Computed values

* GaIrZr (P-62m): r2SCAN (remark: metallic, and in good metals electrons carry most of the heat) ratio of bulk to shear moduli (K/G) 2.87, speed of longitudinal sound waves 4.79 km s⁻¹, speed of sound (transverse waves) 2.34 km s⁻¹, Debye-averaged speed of sound 2.62 km s⁻¹, Debye temperature (Θ_D) 303 K, κ_min 0.79 W/(m·K)
* Ge2La2OSc2 (I4/mmm): r2SCAN (remark: metallic, and in good metals electrons carry most of the heat) ratio of bulk to shear moduli (K/G) 1.48, speed of longitudinal sound waves 5.20 km s⁻¹, speed of sound (transverse waves) 3.10 km s⁻¹, Debye-averaged speed of sound 3.43 km s⁻¹, Debye temperature (Θ_D) 365 K, κ_min 0.81 W/(m·K)
* Ni6TiZn (P4/mmm): r2SCAN (remark: metallic, and in good metals electrons carry most of the heat) ratio of bulk to shear moduli (K/G) 2.14, speed of longitudinal sound waves 6.19 km s⁻¹, speed of sound (transverse waves) 3.32 km s⁻¹, Debye-averaged speed of sound 3.71 km s⁻¹, Debye temperature (Θ_D) 493 K, κ_min 1.4 W/(m·K)
* HfNI (R-3m): r2SCAN+rVV10 ratio of bulk to shear moduli (K/G) 1.94, speed of longitudinal sound waves 3.27 km s⁻¹, speed of sound (transverse waves) 1.81 km s⁻¹, Debye-averaged speed of sound 2.02 km s⁻¹, Debye temperature (Θ_D) 219 K, κ_min 0.51 W/(m·K)
* FNiSb (Pmmn): r2SCAN (remark: metallic, and in good metals electrons carry most of the heat) ratio of bulk to shear moduli (K/G) 2.67, speed of longitudinal sound waves 4.50 km s⁻¹, speed of sound (transverse waves) 2.25 km s⁻¹, Debye-averaged speed of sound 2.52 km s⁻¹, Debye temperature (Θ_D) 307 K, κ_min 0.83 W/(m·K)
* CoHf6Sn2 (P-62m): r2SCAN (remark: metallic, and in good metals electrons carry most of the heat) ratio of bulk to shear moduli (K/G) 1.80, speed of longitudinal sound waves 4.28 km s⁻¹, speed of sound (transverse waves) 2.42 km s⁻¹, Debye-averaged speed of sound 2.69 km s⁻¹, Debye temperature (Θ_D) 292 K, κ_min 0.68 W/(m·K)
* AgAsS (Pnma): r2SCAN ratio of bulk to shear moduli (K/G) 4.06, speed of longitudinal sound waves 3.73 km s⁻¹, speed of sound (transverse waves) 1.61 km s⁻¹, Debye-averaged speed of sound 1.82 km s⁻¹, Debye temperature (Θ_D) 189 K, κ_min 0.47 W/(m·K)
* C3Ca3Cl2 (Cmcm): r2SCAN ratio of bulk to shear moduli (K/G) 2.31, speed of longitudinal sound waves 6.21 km s⁻¹, speed of sound (transverse waves) 3.25 km s⁻¹, Debye-averaged speed of sound 3.64 km s⁻¹, Debye temperature (Θ_D) 410 K, κ_min 1.0 W/(m·K)